{"formula": "Sr3Te2Br2", "sg": "I213", "xc": "r2SCAN+rVV10", "conventional cell volume (28 atoms) [Å³]": 961.2}
{"formula": "Lu2Si2O7", "sg": "Fd-3m", "xc": "OFR2", "conventional cell volume [Å³]": 861.7, "number of atoms in the cell": 88}
{"formula": "Cu-Ag-Al compound CuAg4Al8", "sg": "I4mm", "xc": "r2SCAN+rVV10", "conventional cell volume [Å³]": 408.7, "number of atoms in the cell": 26}
{"formula": "InGa2As2Sb", "sg": "P3m1", "xc": "PET-MAD-S 1.6 (machine-learned potential)", "conventional cell volume (6 atoms) [Å³]": 159.9}
{"formula": "hafnium oxide Hf2O", "sg": "P42/mnm", "xc": "SevenNet-l3i5 (machine-learned potential)", "conventional cell volume (Z = 2) [Å³]": 92.62}
{"formula": "Y-Ti-Pd compound YTiPd6", "sg": "Pmm2", "xc": "SevenNet-l3i5 (machine-learned potential)", "conventional cell volume [Å³]": 133.3, "number of formula units Z": 1}
{"formula": "Cd2HgS2Se", "sg": "P3m1", "xc": "PBE", "conventional cell volume [Å³]": 165.9, "number of formula units Z": 1, "volume per atom [Å³]": 27.65}
{"formula": "gold tin antimonide AuSnSb2", "sg": "Cmmm", "xc": "PET-OMat-S (machine-learned potential)", "conventional cell volume (8 atoms) [Å³]": 213.5, "volume per atom [Å³]": 26.68}